Calculated properties

compound, theory, remark, result
a-Si-Al-Ca-O (cation ratio Si:Al:Ca = 56:38:6), r2SCAN+rVV10, a learned potential made the glass, mean Z*_Al 2.65 e; mean Z*_Ca 2.33 e; mean Z*_O -1.66 e; mean Z*_Si 3.14 e
a-Hf-Sc-Ti-O (cation ratio Hf:Sc:Ti = 69:16:15), r2SCAN+rVV10, a learned potential made the glass, mean Z*_Hf 5.04 e; mean Z*_O -2.50 e; mean Z*_Sc 3.86 e; mean Z*_Ti 4.67 e